Calculated properties

When a neutral As-site vacancy (V_As) (site 8 of 8) in monoclinic Ga7AlAs8 (Cm) (48-atom cell) is calculated with PBE0, the calculated widest band gap in the vicinity of the Fermi level is 0.262 eV and the calculated energy of the lowest unoccupied state relative to the highest occupied state is 0.000 eV.

We ran PBEsol on tetragonal lanthanum oxyfluoride (P4/nmm) and found that its softest optical mode frequency at q = 0 (negative if unstable) is 81.39 1/cm.

When tetragonal CdZnTe2 (100) [zincblende (110)] on a tetragonal Ca4Bi2O (001) substrate is calculated with r2SCAN+rVV10 with HSE06 band edges, the band offset VBM(CdZnTe2) − VBM(Ca4Bi2O) is -1.07 eV and the band offset CBM(CdZnTe2) − CBM(Ca4Bi2O) is -0.465 eV.

We ran PBEsol on orthorhombic KNbS3 (Amm2) and found that its density is 3.296 g/cm³, its mean nearest-neighbour (NN) spacing is 2.479 Å, its a-axis length is 4.643 Å, its unit-cell parameter b is 6.905 Å, its unit-cell parameter c is 7.174 Å and its average first-shell bond length around the S site is 2.332 Å.

When rhombohedral Co2Sn3 (R-3c) is calculated with r2SCAN, the average cobalt spin moment with its induced spin polarisation included is 0.82 μB.

We ran r2SCAN on rhombohedral tricalcium silicate (R3m) and found that its electron DOS effective mass is 0.53 m0, its effective conduction band density of states (300 K) is 9.7e+18 cm^-3, its ΔE to next CB is 1.28 eV, its m_h is 3.6 m0, its valence-band density-of-states effective mass is 4.7 m0 and its effective DOS N_v (T = 300 K) is 2.6e+20 cm^-3.

When monoclinic La2WO4(TeO3)2 (C2/c) is calculated with r2SCAN, the electron DOS effective mass is 6.6 m0, the effective conduction band density of states (300 K) is 4.3e+20 cm^-3, the ΔE to next CB is 0.00 eV, the m_h is 4.9 m0, the valence-band density-of-states effective mass is 8.2 m0 and the effective DOS N_v (T = 300 K) is 5.9e+20 cm^-3.

We ran r2SCAN on orthorhombic PdSnS (Pca21) (at 300 K) and found that its cutoff frequency for 50% of the phonon heat transport is 48 1/cm and its cutoff frequency for 90% of the phonon heat transport is 90 1/cm.

When Sr6AlMo3O14 (C2) is calculated with r2SCAN+U, the aluminum electric field gradient (V_zz) is -1.08 ×10²¹ V/m², the η_Q(Al) is 0.90, the magnitude of e²qQ/h at the Al site is 3.84 MHz and the highest-frequency Al NQR line is 1.03 MHz.

We ran OFR2 on hexagonal Ti4GaC2P (P-6m2) and found that its formation energy per atom is -0.99 eV per atom.

We ran HISS on cubic ZrIrCoAl (F-43m) and found that its softest optical mode frequency at q = 0 (negative if unstable) is 169.5 1/cm.

We ran PET-OMAD-S (machine-learned potential) on monoclinic Ag5Sn3 (C2/m) and found that its softest optical mode frequency at q = 0 (negative if unstable) is 28.32 1/cm.

When substitutional Ni on the W site (Ni_W) in hexagonal W2MoSe6 (P-6m2) is calculated with r2SCAN+rVV10 with HSE06 band edges, the ZPL energy for hole capture by the -1 charge state is 0.80 eV, the relaxation energy E_rel (hole capture, initial charge -1) is 0.06 eV, the peak photon energy emitted if hole capture by the -1 charge state is radiative is 0.73 eV and the emission FWHM at 300 K for hole capture in charge state -1 is 0.13 eV.

When La12MgGe5 (Immm) is calculated with r2SCAN, the magnesium electric field gradient (V_zz) is -0.08 ×10²¹ V/m², the η_Q(Mg) is 0.53, the magnitude of e²qQ/h at the Mg site is 0.393 MHz and the highest-frequency Mg NQR line is 0.112 MHz.

When a (100)-oriented surface of orthorhombic YMnAlO5 (Pbam) (terminated by 2 O over Y) is calculated with r2SCAN+U, the magnetic moment within the atomic spheres of the uppermost Mn atoms is 2.51 μB.

We ran HSE06 on tetragonal Sb3Cl14Br (I4/m) and found that its formation energy per atom is -0.61 eV per atom.

When tetragonal RuCo3Al4 (P4/mmm) is calculated with r2SCAN, the cell volume per atom is 11.8 Å^3/atom.

We ran r2SCAN on WCrCo2 (P4/mmm) and found that its cobalt electric field gradient (V_zz) is -1.14 ×10²¹ V/m², its η_Q(Co) is 0.07, its magnitude of e²qQ/h at the Co site is 11.6 MHz and its highest-frequency Co NQR line is 2.48 MHz.

We ran r2SCAN+rVV10 on Cd3Se2S (Cc) (at 300 K) and found that its cutoff frequency for 50% of the phonon heat transport is 26 1/cm and its cutoff frequency for 90% of the phonon heat transport is 54 1/cm.

When substitutional Ti on the Ta site (Ti_Ta) in hexagonal Sr3Ta6Si4O26 (P-62m) is calculated with r2SCAN with HSE06 band edges, the emission FWHM at 300 K for electron capture in charge state 0 is 0.78 eV.

We ran r2SCAN+rVV10 on orthorhombic Ba6TeS4 (Cmcm) (at 300 K) (remark: metallic, and in good metals electrons carry most of the heat; the lattice part leaves out scattering by electrons, so may be too high) and found that its single-grain lattice thermal conductivity κ_l (a axis, 100 nm grain) is 2.5 W m-1 K-1, its κ_L ∥ b (within one 100 nm grain) is 1.1 W m-1 K-1 and its lattice contribution to the thermal conductivity along c within one grain of size 100 nm is 0.84 W m-1 K-1.

We ran G0W0 from r2SCAN (with r2SCAN's spin-orbit coupling added) on cubic Sr3PbSe3S (Pm-3m) and found that its calculated minimum direct band gap (G0W0+SOC) is 1.08 eV and its calculated difference between the direct and fundamental band gaps (G0W0+SOC) is 0.00 eV.

When In2Zr2TiS6 (C2/m) is calculated with r2SCAN, the indium 5s density of states at the Fermi energy per eV per indium atom is 0.017, the indium 5p density of states at the Fermi energy per eV per indium atom is 0.047, the zirconium 4d density of states at the Fermi energy per eV per zirconium atom is 0.47, the titanium 3d density of states at the Fermi energy per eV per titanium atom is 1.04 and the sulfur 3p density of states at the Fermi energy per eV per sulfur atom is 0.056.

We ran r2SCAN shifted to the HSE06 gap on tetragonal Rb2KOsO4 (I4/mmm) and found that its calculated absorption onset relative to the band gap is 0.97 eV, its absorption threshold for vertical transitions at α = 10 μm⁻¹ is 4.63 eV, its absorption coefficient at 589 nm from direct transitions is 0.018 per μm and its ideal solar conversion efficiency of a 0.5 micron thick PV cell without phonon-assisted absorption is 2.2 %.